Simulation summary

| crystal | space group | system | theory | density of states within about 0.4 eV of the Fermi level [states/eV per atom] |
|---|---|---|---|---|
| Sc4SbTe3 | Cmmm | Sn substituting for Sb, 1 in 4 | DFT (r2SCAN) | 0.650 |